DFT results

PET-OMat-S (machine-learned potential) predicts that Ti3Co3RuAl (C2221) has a unit cell volume of 424.8 Å³, a number of atoms in the cell of 32 and a volume per atom of 13.27 Å³.
vdW-DF-C09 predicts that K3SbTe4 (I-43m) has a unit cell volume of 575.6 Å³ and a number of atoms in the cell of 16.
r2SCAN gives K4InBrCl4 (Cm) a unit cell volume of 647.0 Å³ and a number of formula units Z of 2.
SevenNet-0 (machine-learned potential) predicts that ZrSiO4 (No. 47) has a unit cell volume of 130.1 Å³ and a number of formula units Z of 2.
PBEsol gives GaAlAs2 (No. 156) a unit cell volume of 91.22 Å³, a number of formula units Z of 1 and a volume per atom of 22.81 Å³.
r2SCAN gives Ti2ZnGe (I4/mmm) a unit cell volume (Z = 2) of 121.3 Å³.
r2SCAN predicts that fluorite PaO2 has a unit cell volume (Z = 4) of 160.8 Å³.
HSE06 gives Sr2PtCd3Ga4 (No. 115) a unit cell volume of 232.0 Å³, a number of formula units Z of 1 and a volume per atom of 23.20 Å³.
vdW-DF3-opt2 gives Hf2PdGa (No. 225) a unit cell volume of 288.4 Å³ and a number of atoms in the cell of 16.
PET-MAD-S 1.6 (machine-learned potential) predicts that Li3ClI2 (No. 44) has a unit cell volume of 336.7 Å³, a number of atoms in the cell of 12 and a volume per atom of 28.06 Å³.
LDA predicts that Au2SrSnO4 (No. 164) has a unit cell volume (8 atoms) of 130.9 Å³ and a volume per atom of 16.36 Å³.
PBE predicts that LiMg2Tl (No. 225) has a unit cell volume of 343.2 Å³ and a number of formula units Z of 4.
PBEsol predicts that cubic SrNbO3 has a unit cell volume (5 atoms) of 64.93 Å³ and a volume per atom of 12.99 Å³.
rev-vdW-DF2 predicts that W2MoReS8 (No. 25) has a unit cell volume of 214.3 Å³ and a number of atoms in the cell of 12.
PET-OMAD-S (machine-learned potential) predicts that NiAs-type ScTe has a unit cell volume of 98.16 Å³ and a number of atoms in the cell of 4.
r2SCAN gives Hf3PAs (No. 63) a unit cell volume of 388.2 Å³ and a number of formula units Z of 4.